hexagonal tantalum digermanide (P6₂22)
functional: r²SCAN
imaginary part of the dielectric constant due to interband transitions at 0.5 eV: 42
imaginary part of the dielectric constant due to interband transitions at 0.75 eV: 35
imaginary part of the dielectric constant due to interband transitions at 1 eV: 30
imaginary part of the dielectric constant due to interband transitions at 1.25 eV: 23
imaginary part of the dielectric constant due to interband transitions at 1.5 eV: 19
imaginary part of the dielectric constant due to interband transitions at 2 eV: 30

rhombohedral gallium telluride (R3m), at 300 K
functional: r²SCAN+rVV10
median mean free path of heat-carrying phonons: 100 nm
median heat-carrier speed: 1.8 km/s
median lifetime of the phonons responsible for heat conduction: 48 ps